Q: What does r²SCAN+rVV10 give for non-crystalline (HfO₂)₀.₉(ZrO₂)₀.₁ (remark: a learned potential made the glass; this method failed its lab check; its conductivities tend to be low)?
A: The AF thermal conductivity at 300 K is 0.883 W m-1 K-1 and the thermal diffusivity D at T = 300 K is 0.343 mm²/s.

Q: What does r²SCAN give for Ba2ZrTcO6 in Fm-3m?
A: The average on-site plus induced spin moment μ_s per Tc is 2.89 μB.

Task: estimate the r²SCAN result for tetragonal Ca₂RhIr₃Si₄ in P4̄m2, no. 115.
Answer: V/N 16.7 Å³ per atom

Task: estimate the r²SCAN result for the (21-30) surface of AgZn3 in P63/mmc.
Answer: vacuum work function 4.28 eV

Q: What does r²SCAN give for Sr3IrIn3 in C2/m?
A: The Drude plasma frequency is 2.92 eV, the root mean square (RMS) electron velocity on the Fermi surface is 4.07 ×10⁵ m/s, the ρ·λ is 26.2 ×10⁻¹⁶ Ω m², the plasma frequency along the direction where it is lowest is 1.67 eV, the highest plasma frequency ω_p in any direction is 4.12 eV and the figure of merit ρλ along the optimal transport axis is 14.2 ×10⁻¹⁶ Ω m².

Q: What does HSE06+D3 give for tetragonal ZnAl₂GeSb₄ in I4̄2m, no. 121?
A: The theoretical minimum vertical gap between the valence and conduction bands is 1.23 eV, the theoretical SOC-corrected band gap is 0.68 eV, the density is 5.08 g/cm3 and the energy above the convex hull of competing phases is 26 meV per atom.

Q: What does PBE0 give for a beryllium atom occupying a gallium lattice site next to a carbon atom occupying an oxygen lattice site in beta-gallium oxide in C2/m, no. 12 (remark: Be_Ga–C_O(+5) has rearranged away from the named sites; Be_Ga–C_O(+5) may not be converged)?
A: The (+3/+5) defect level above the top of the valence band is 2.58 eV.

Task: estimate the r²SCAN+SOC result for HgCd2O3 in R-3m (remark: The undoped crystal's own electrons and holes change the coefficient by 10 μV/K or more up to 10¹⁹ per cm³ at 600 K and up to 10²⁰ at 900 K, and the second set's often at heavier doping and lower temperature too. Those values, of which some even have their sign reversed, hang on the gap, and on giving electrons and holes the same relaxation time. r2SCAN usually makes a gap too narrow. HSE06 gives these bands a gap of 1.35 eV).
Answer: thermoelectric power of the undoped crystal at 300 K -445 uV/K, thermoelectric power of the undoped crystal at 600 K -198 uV/K and thermoelectric power of the undoped crystal at 900 K -128 uV/K

Task: estimate the r²SCAN result for monoclinic Zr₈Bi₂S in C2/m, no. 12.
Answer: Im ε_inter at ħω = 3 eV 15 and Im ε_inter at ħω = 5 eV 9.5

Task: estimate the r²SCAN with HSE06 band edges result for Li on Cd's site in Cd3BeS4 in I-42m (site 2a at 0 0 0).
Answer: (-1/0) defect level above the top of the valence band 0.46 eV and (-1/0) defect level below the bottom of the conduction band 2.24 eV

Q: What does r²SCAN give for orthorhombic Ba₂ZnGe₃ in Fmmm, no. 69?
A: The absorptive part ε_2 of the interband dielectric function averaged from 800 to 2500 nm is 15.

Q: What does r²SCAN give for orthorhombic MnFeAlSi in Pmmm, no. 47?
A: The Im ε_inter at ħω = 0.5 eV is 54, the Im ε_inter at ħω = 0.75 eV is 34, the Im ε_inter at ħω = 1 eV is 29, the Im ε_inter at ħω = 1.25 eV is 26, the Im ε_inter at ħω = 1.5 eV is 24 and the Im ε_inter at ħω = 2 eV is 21.

Task: estimate the PET-OMat-S (machine-learned potential) result for cubic Ta₂RuRh in Fm3̄m, no. 225.
Answer: min. optical phonon freq. at Γ (imag. as negative) -69.16 cm-1

Task: estimate the r²SCAN+rVV10 shifted to the HSE06 gap result for RbAg2CeCl8 in P-1.
Answer: 589 nm refractive index along an indicatrix axis inclined at 28° to a 1.03, index of refraction at 589 nm for light polarized 50° from the c-axis 1.92 and refractive index for 589 nm light polarised at an angle of 12° to the b-axis 2.12

Q: What does r²SCAN give for hexagonal Y₂MnIr₃ in P6₃/mmc, no. 194 (remark: metallic, and in good metals electrons carry most of the heat)?
A: The B/G is 2.69, the v_l is 4.47 km s⁻¹, the v_t is 2.23 km s⁻¹, the mean sound velocity v_m is 2.50 km s⁻¹, the Θ_D is 285 K and the κ_L,min is 0.73 W m-1 K-1.

Task: estimate the r²SCAN result for the (110) surface of NaBi2Sb3O11 in Pn-3 (remark: may be polar).
Answer: surface energy per unit area 1.23 J/m²

Q: What does r²SCAN give for orthorhombic Li₂CuCl₃ in Imm2, no. 44?
A: The absolute value of the nuclear quadrupole coupling constant of copper is 1.47 MHz and the highest nuclear quadrupole resonance frequency of copper is 0.781 MHz.

Q: What does r²SCAN+rVV10 give for a film of antifluorite Li₂O (111) on antifluorite Na₂Te (111)?
A: The work of separation per unit area is 0.304 J/m², the minimum distance across the interface d_min is 2.54 angstrom and the dipole potential step across the interface is -0.318 eV.

Task: estimate the r²SCAN+U result for monoclinic SrCo₃O(PO₄)₃ in P2₁/m, no. 11.
Answer: magnetization M 0.00 Bohr magnetons per atom

Task: estimate the r²SCAN+rVV10 result for 121Sb Mössbauer spectroscopy of tetragonal BaRhAgSb₂ in P4/nmm, no. 129.
Answer: site-averaged isomer shift δ_IS (rel. to InSb) 0.87 mm/s

Task: estimate the r²SCAN+rVV10 result for trigonal Pd₃V₂S₈ in P3̄m1, no. 164 (at 600 K).
Answer: median heat-carrier MFP 21 nm, median group velocity of heat-carrying phonons 1.6 km s⁻¹ and median τ of heat-carrying phonons 11 ps

Q: What does EAM (force field) give for monoclinic Ta₅Au in C2/m, no. 12 (remark: doubtful: it relaxed to a cell whose proportions differ from the given one's by over 8%)?
A: The min. optical phonon freq. at Γ (imag. as negative) is 67.95 cm-1.

Task: estimate the r²SCAN result for monoclinic Ba₂Cu₂O₃ in C2/m, no. 12.
Answer: one-dimensional r.m.s. amplitude of vibration of barium atoms at 0 K 0.041 angstrom, one-dimensional r.m.s. amplitude of vibration of copper atoms at 0 K 0.049 angstrom and one-dimensional r.m.s. amplitude of vibration of oxygen atoms at 0 K 0.071 angstrom

Q: What does HSE06 give for monoclinic Na₂Pd(SeO₃)₂ in C2/m, no. 12?
A: The theoretical minimum vertical gap between the valence and conduction bands is 3.48 eV and the theoretical SOC-corrected band gap is 3.46 eV.

Task: estimate the r²SCAN result for orthorhombic ScAlSi in Cmcm, no. 63.
Answer: stiffness coefficient c44 64.2 GPa, stiffness coefficient c55 60.9 GPa and stiffness coefficient c66 94.9 GPa

Q: What does r²SCAN+SOC give for antiperovskite Y₃InC (remark: The undoped crystal's own electrons and holes change the coefficient by 10 μV/K or more up to 10²⁰ per cm³ at 300 K, up to 10²⁰ at 600 K and up to 10²¹ at 900 K, and the second set's often at heavier doping and lower temperature too. Those values, of which some even have their sign reversed, hang on the overlap, and on giving electrons and holes the same relaxation time. r2SCAN can close a real gap. HSE06 gives these bands no gap)?
A: The ratio of electrical conductivity to relaxation time at 300 K without doping is 9.3 ×10¹⁸ per Ω m s, the ratio of electrical conductivity to relaxation time at 600 K without doping is 12 ×10¹⁸ per Ω m s and the ratio of electrical conductivity to relaxation time at 900 K without doping is 17 ×10¹⁸ per Ω m s.

Task: estimate the r²SCAN result for orthorhombic ordered LaTa₀.₅Nb₀.₅ON₂(010) in Pmn2₁, no. 31.
Answer: surface energy per unit area 1.25 J/m²

Task: estimate the HSE06 result for orthorhombic Y₂Fe₂Ga in Immm, no. 71 (on the lattice of Y2Ru2Ga) (remark: without LO-TO splitting).
Answer: highest optical phonon frequency at Γ 238 cm-1

Q: What does HSE06 give for Pb6STe5 in C2/m?
A: The theoretical lowest direct bandgap is 1.146 eV.

Q: What does HSE06 give for SnGeSe4 in I-4?
A: The theoretical minimum vertical gap between the valence and conduction bands is 2.22 eV.

Task: estimate the r²SCAN+SOC result for electrons in Ag2InAlTe4 in I-4.
Answer: Seebeck coefficient (1e+18 cm⁻³ doping, 900 K) -408 uV/K, Seebeck coefficient (1e+19 cm⁻³ doping, 900 K) -234 uV/K and Seebeck coefficient (1e+20 cm⁻³ doping, 900 K) -136 uV/K

Q: What does r²SCAN give for orthorhombic MgCoNi in Imma, no. 74?
A: The magnetisation μ_0M is 0.61 T and the spin polarization of the density of states at the Fermi level is -39 %.